According to DFT-r2SCAN, GaPOS3 [P1, triclinic] (remark: signs depend on the cell's orientation) has a piezoelectric strain tensor component d31 of 4.2 pC/N, a piezoelectric strain tensor component d32 of -1.7 pC/N, a piezoelectric strain tensor component d33 of -2.3 pC/N, a piezoelectric strain tensor component d34 of -1.6 pC/N, a piezoelectric strain tensor component d35 of 2.5 pC/N and a piezoelectric strain tensor component d36 of 11.1 pC/N.
According to DFT-r2SCAN, ErTmO2S [P3m1] has a formation energy of -3.60 eV per atom.
According to DFT-r2SCAN, Cr3Ga [P4/mmm, tetragonal] has a magnetic moment per atom of 0.75 μB per atom.
According to DFT-HSE06, KNaHfS3 [C2/m, monoclinic] has a calculated minimum direct band gap of 3.43 eV, a calculated band-gap energy (incl. SOC) of 3.12 eV and a calculated E_g^dir (with SOC) of 3.41 eV.
According to DD-RSH-CAM, nickel replacing carbon (Ni(C)) in 4H-carborundum (site 2a: 0 0 0.19) has a (-1/-2) level relative to the valence band maximum of 3.33 eV and a (-1/-2) level's depth below the conduction band minimum of 0.03 eV.
At the DFT-r2SCAN level, Sr2Ag5Al3 [Ibam] shows a perceptual lightness L* of 85, a redness (a*) of 0.00, a CIE b* of 3 and a colour coordinate C* (CIELAB) of 3.
At the DFT-r2SCAN level, InAl4Sb5 [I-4] shows a bulk modulus B_0 of 53 GPa.
According to MACE-MPA-0 (machine-learned potential), AgSn4 [Ccce, orthorhombic] (remark: without LO-TO splitting) has a maximum zone-center phonon frequency (no LO-TO splitting) of 127 1/cm.